1. C₆H₁₂CaO₁₂Zn (C2/c): HSE06 calculated band gap 6.14 eV